Calculated properties

formula & space group & theory & lowest optical phonon frequency at Γ (imaginary shown as negative) [cm-1] & direction-averaged lattice contribution to the thermal conductivity at 300 K [W/mK] & directionally averaged lattice thermal conductivity at 300 K without isotope scattering [W/mK] \\
\hline
Zn3MgS2Se2 & Fmm2 & PET-OMat-S (machine-learned potential) & 78.31 & 10.82 & 11.25 \\